Simulation summary

r2SCAN meta-GGA run on Zr6AuAl in P4/mmm finished: bulk modulus B = 109 GPa
r2SCAN meta-GGA run on K2MgMo2O8·2H2O in P-1, triclinic, at 300 K finished: third-order force as a percentage of the second-order force for classical thermal displacements = 17
r2SCAN with HSE06 band edges run on ZnSnAsP in I2_12_12_1, orthorhombic, C_P, in the growth that favours it most finished: defect formation enthalpy with the Fermi energy at midgap = 2.40 eV
r2SCAN+rVV10 run on BaAl2Te4 (100) deposited on AgInO2 (01-12) finished: interfacial work of separation = 0.44 J/m2, shortest distance across the interface = 2.77 angstrom, interface dipole = 0.54 eV
DFT (PBEsol) run on Sr2Au3Sn4Ge in P-4m2, tetragonal, neutral Sn_i, 30-atom cell, from the pure elements finished: defect formation energy = 2.26 eV
MACE-MPA-0 (machine-learned potential) run on LaRuAuGa2 in P4/nmm (remark: doubtful: it relaxed to a cell whose proportions differ from the given one's by over 8%) finished: lowest zone-center optical phonon frequency (negative if imaginary) = -70.69 cm⁻¹
LAK run on MgZnK2F6 in Fm-3m (remark: doubtful: it includes the strain energy of another functional's geometry) finished: E_f = -3.34 eV atom⁻¹
r2SCAN meta-GGA run on ZrRuAl2 in P4/mmm, tetragonal finished: elastic constant C11 = 263 GPa, elastic constant C12 = 102 GPa, elastic constant C13 = 94.6 GPa, elastic constant C33 = 219 GPa, elastic constant C44 = 107 GPa, elastic constant C66 = 94.8 GPa
r2SCAN meta-GGA run on Sr2O(SO4) in C2/m, monoclinic (remark: elastically unstable) finished: elastic constant C46 = -11.1 GPa
r2SCAN meta-GGA run on ordered K0.4Na0.6H in C2/m, monoclinic finished: m_h* along c = 1.6 mₑ, hole eff. mass (b direction) = 2.5 mₑ, effective mass of holes normal to the (100) plane = 36 mₑ
G₀W₀@r2SCAN run on Hg2CdZnS4 in I-42m finished: calculated E_g,dir − E_g (G0W0, no excitonic effects) = 0.00 eV
r2SCAN meta-GGA run on CoRu3Al4 in I4/mmm finished: total magnetic moment per atom = 0.00 Bohr magnetons per atom
r2SCAN meta-GGA run on Hf4AuIn in P4/mmm, tetragonal finished: closest Hf–Au contact distance = 2.96 angstrom, shortest Hf–Hf distance = 3.08 angstrom, shortest In–In distance = 3.16 angstrom
PBEsol+DMFT run on V5Ru4Co in P4/mmm, tetragonal finished: highest long-lived on-site d-electron moment in the paramagnetic (PM) phase = 0.860 μB, max. instantaneous d moment = 1.929 μB, quasiparticle mass renormalization = 1.748
r2SCAN meta-GGA run on Mg5Au2 in Ibam, orthorhombic finished: density of states at the Fermi energy including spin-orbit interaction = 0.35 per eV per atom
r2SCAN+rVV10 with HSE06 band edges run on TiCoSb (100) on a Sr2In2O5 (100) substrate finished: valence band discontinuity ΔE_v (positive if higher in TiCoSb) = 1.12 eV, conduction band discontinuity ΔE_c (positive if higher in TiCoSb) = 0.22 eV